Fe2Si [P-62m] by DFT (r2SCAN) → product of resistivity and electron mean free path along the least favourable axis 29.8 ×10⁻¹⁶ Ω m², degree of spin polarization of the current 59 %
Nb2MoO8 [Cmm2], at 2.5 GPa by DFT (r2SCAN) → theoretical smallest valence-to-conduction band gap at the same k-point 2.052 eV
Re2S2SeTe [Pm] by OFR2 → electronic density of states near the Fermi level (within about 0.2 eV) 0.326 states/eV per atom
orthorhombic CaMgPt [Pnma, no. 62] by DFT (r2SCAN) → shear modulus G 29.8 GPa, Young's modulus E 78.1 GPa, ν 0.31, crystallographic density D$_{x}$ 6.64 g/cc, B 67.9 GPa, A^U 0.30
triclinic Co$_{2}$PuCl$_{8}$ [P-1, no. 2] by r2SCAN+U+rVV10 → modulus of the Co atomic spin moment with SO coupling 2.67 Bohr magnetons, modulus of the Pu atomic spin moment with SO coupling 3.71 Bohr magnetons, spin contribution to the total magnetic moment with SOC 3.85 μB per formula unit
monoclinic La$_{6}$AuSe$_{5}$ [C2/m, no. 12] by r2SCAN+rVV10 → volume per atom 28.5 Å³/atom
half-Heusler CaAuBi by HSE06+SOC → Seebeck coefficient α at room temperature without doping -41 μV K⁻¹, Seebeck coefficient α at 600 K without doping -65 μV K⁻¹, Seebeck coefficient α at 900 K without doping -77 μV K⁻¹
Sr2La2CuMnO8 [C2/m] by r2SCAN+U → 3d-projected electron count per Mn site in the occupied bands 4.8, centre of gravity of the occupied Mn 3d states with respect to the top of the valence band -4.75 eV, 2p-projected electron count per O site in the occupied bands 5.0, centre of gravity of the occupied O 2p states with respect to the top of the valence band -2.68 eV
(110)-oriented tetragonal PdCrTeO$_{6}$ surface [P4$_{2}$nm, no. 102], outermost layer 2 O, subsurface O by DFT (r2SCAN) → direction-averaged surface stress (tensile positive) 2.1 N/m
orthorhombic Zn$_{2}$Cd$_{3}$SSe$_{4}$ [Imm2, no. 44] by DFT-PBEsol (remark: without LO-TO splitting) → highest phonon wavenumber at q = 0 (without LO–TO splitting) 286 1/cm
cubic Ni$_{3}$Ga$_{4}$O$_{6}$F$_{6}$ [I-43m, no. 217] by DFT (r2SCAN) → magnetic moment per atom 0.10 μB/atom
trigonal PbTiTeO$_{6}$ [P-31c, no. 163] by DFT (r2SCAN) → volume per atom 14.1 Å³/atom